First-principles data

Ga2SeS (#156) | r2SCAN+D3(BJ)-ATM | unit cell volume 185.4 Å³ | number of formula units Z 2
Ba14SrCa (#123) | r2SCAN | unit cell volume (16 atoms) 1046 Å³
Bi8Te9S3 (Pm) | r2SCAN+D3(BJ) | unit cell volume 668.2 Å³ | number of formula units Z 1
HfZnIn2 (#12) | rev-vdW-DF2 | unit cell volume (Z = 2) 158.5 Å³
CsRbSnI6 (F-43m) | r2SCAN | unit cell volume (Z = 4) 1634 Å³
Mn6SiGeC2 (#123) | MACE-MPA-0 (machine-learned potential) | unit cell volume (10 atoms) 110.9 Å³
Pb2Rh2O7 (Fd-3m) | r2SCAN | unit cell volume 1050 Å³ | number of formula units Z 8
HfWO5 (Pmma) | CHGNet 0.3.0 (machine-learned potential) | unit cell volume 182.5 Å³ | number of atoms in the cell 14 | volume per atom 13.04 Å³
CaZn2P2 (#164) | r2SCAN | unit cell volume 94.70 Å³ | number of atoms in the cell 5
MoCoIr2 (#38) | r2SCAN | unit cell volume 218.7 Å³ | number of formula units Z 4
dithallium telluride (#164) | MS2 | unit cell volume 99.07 Å³ | number of atoms in the cell 3
Al3P2As (#31) | PET-OMat-S+D3(BJ) (machine-learned potential) | unit cell volume (Z = 2) 252.5 Å³
Ag3NbSe4 (I-43m) | r2SCAN+rVV10 | unit cell volume (Z = 2) 342.9 Å³
NbVW2S4Se4 (#187) | PBE+D3(BJ) | unit cell volume (Z = 1) 223.9 Å³
Zn10Ni3O16 (#12) | r2SCAN+U | unit cell volume 1169 Å³ | number of atoms in the cell 116
Sr2Sc3InO8 (Cm) | HSE06 | unit cell volume 356.9 Å³ | number of formula units Z 2
PbMgSSe (#156) | PBE | unit cell volume (Z = 1) 96.37 Å³
ThTeSe (#189) | r2SCAN+rVV10 | unit cell volume (Z = 3) 250.7 Å³
VMo2NbO8 (#35) | CHGNet 0.3.0 (machine-learned potential) (remark: doubtful: it relaxed to a cell whose proportions differ from the given one's by over 8%) | unit cell volume (24 atoms) 285.2 Å³
La3FeSb (#99) | HSE06 | unit cell volume 144.3 Å³ | number of formula units Z 1
ScTiN2 (#194) | r2SCAN | unit cell volume (Z = 2) 82.88 Å³
ZrGeSiO6 (P2) | rigid-ion Morse (force field) | unit cell volume (9 atoms) 170.7 Å³
EuNbN2 (#166) | PBE | unit cell volume (hexagonal axes) 154.2 Å³ | number of formula units Z 3 | volume per atom 12.85 Å³
Ra4LaMn3O12 (#166) | r2SCAN+U | unit cell volume (hexagonal axes, Z = 3) 904.2 Å³